DFT results

According to full matrix elements in PBEsol, on HSE06's bands, NaNbS2 (P63/mmc) (carriers: electrons) has an electron mobility calculated with full electron–phonon matrix elements of 110 cm2/V·s. According to full matrix elements in PBEsol, on HSE06's bands, BeCdS2 (#122) (carriers: electrons) has an electron mobility calculated with full electron–phonon matrix elements of 230 cm2/V·s.